cubic CaCu3O4 (Pm-3n, #223), at 300 K by r2SCAN -> κ_L 15 W/m-K, κ_L (isotopically pure) 16 W/m-K, phonon thermal conductivity for a grain size of 100 nm 9.9 W/m-K, phonon thermal diffusivity 4.9 mm²/s, constant-volume heat capacity 3.15 MJ/(m³ K), anharmonic linewidth/frequency (heat-capacity-weighted, %) 1.2
tetragonal Ba2CuTeO6 (I4/mmm, #139), at 600 K by r2SCAN -> frequency below which phonons contribute 50% of κ_L in 100 nm grains 85 cm^-1, frequency below which phonons contribute 90% of κ_L in 100 nm grains 367 cm^-1
Na2CrMoO4 (P2/m) by HSE06 -> calculated energy band gap 3.00 eV
BaNiSn3 (Pmn21) by r2SCAN -> absorption cross section per unit volume of a small sphere in water from 400 to 700 nm 17 μm²/μm³, absorption cross section per unit volume of a small sphere in water from 700 to 1350 nm 4.0 μm²/μm³
tetragonal CaMnSb2 (P4/nmm, #129) by WC -> magnetization M 0.00 Bohr magnetons per atom
trigonal Mn2Se3 (P-3m1, #164) by r2SCAN+rVV10 -> calculated band gap of the insulating spin channel 1.20 eV
ferroelectric orthorhombic HfO2(100) on top of cubic BaTe(100) by r2SCAN+rVV10 with HSE06 band edges -> VBO (film relative to the substrate) -3.18 eV, CBO (film relative to the substrate) 0.82 eV
Bi2Cu3O8 (P21/c) by r2SCAN -> density of states at the Fermi energy including spin-orbit interaction 0.33 per eV per atom
tetragonal Ag4TeO5 (I4/m, #87) by r2SCAN -> DOS effective mass m_d* of the conduction band 0.45 m0, effective DOS N_c (T = 300 K) 7.5e+18 per cm³, ΔE to next CB 3.17 eV, m_h* 2.6 m0, density of states effective mass of holes 2.7 m0, effective valence band density of states (300 K) 1.1e+20 per cm³
tetragonal FrLiCdS2 (I-4m2, #119) by r2SCAN + spin-orbit coupling -> r2SCAN gap with SOC 2.49 eV
hexagonal BaNb4O11 (P6_322, #182), (10-12) face, top layer O, then O and 2 Nb, from the bulk band edges by r2SCAN -> conduction band minimum below the vacuum level 3.53 eV
tetragonal Cu2BeSnTe4 (I-4, #82) by r2SCAN -> hole polaron coupling constant α 0.11, dimensionless Fröhlich coupling strength for conduction electrons 0.087
Cs2TlPb2F7 (C2/m) by HSE06 -> calculated minimum direct band gap 4.33 eV, calculated SOC-corrected band gap 3.81 eV, calculated spin-orbit-corrected direct band-gap energy 4.03 eV
rhombohedral CsRb2Ag3As2 (R-3m, #166), -4.5% biaxial strain in the (0001) plane by TASK -> average electron effective mass 0.31 m0
Cu2ZnSnS2Te2 (Fmm2), at 8 GPa by LDA -> lowest ω_opt(Γ) (< 0 if imaginary) 27.60 cm^-1
cubic Ba2LaFeO6 (Fm-3m, #225) by r2SCAN+U -> mean phonon frequency ⟨ω⟩ for Ba atoms 91 cm^-1, mean phonon frequency ⟨ω⟩ for La atoms 155 cm^-1, mean phonon frequency ⟨ω⟩ for Fe atoms 333 cm^-1, mean phonon frequency ⟨ω⟩ for O atoms 347 cm^-1
body-centered tetragonal In(101)/cubic Cu3TaSe4(110) interface by r2SCAN+rVV10 (remark: this method failed a lab check: work of separation) -> work of separation per unit area 0.763 J/m2
fluorite-type scandium dihydride (Fm-3m, #225) by r2SCAN -> interband part of Im ε(ω) at a photon energy of 3 eV 9.7, interband part of Im ε(ω) at a photon energy of 5 eV 4.8
orthorhombic GdAuAs2 (Pnma, #62) by r2SCAN -> single-crystal elastic constant C11 101 GPa, single-crystal elastic constant C12 61.8 GPa, single-crystal elastic constant C13 45.0 GPa, single-crystal elastic constant C22 160 GPa, single-crystal elastic constant C23 62.1 GPa, single-crystal elastic constant C33 124 GPa
Hg6Si2O7 (C2/m), N on O's site, site 4i at 0.19 0 0.88 by HSE06 -> transition level ε(0/-1) measured from the VBM 0.85 eV, transition level ε(0/-1) measured down from the CBM 1.51 eV
orthorhombic ScCoSn (Pnma, #62) by r2SCAN -> magnetization M 0.00 Bohr magnetons per atom
CoAlGe (P4/nmm), -1% biaxial strain in the (110) plane by r2SCAN+SOC -> calculated energy band gap 0.00 eV
monoclinic BeGeAsP (Cc, #9), at 600 K by r2SCAN -> κ_L 21 W/m-K, κ_L (isotopically pure) 22 W/m-K, phonon thermal conductivity for a grain size of 100 nm 8.9 W/m-K, phonon thermal diffusivity 10 mm²/s, constant-volume heat capacity 2.11 MJ/(m³ K), anharmonic linewidth/frequency (heat-capacity-weighted, %) 0.82
LaN (F-43m) by r2SCAN -> E_hull 93 meV/atom, cohesive energy 5.80 eV/atom, density ρ 5.77 g/cm^3; vs experimental value: LaN (Fm-3m): cohesive energy = 1205 kJ/mol (heats of formation), density = 6.85 g/cm³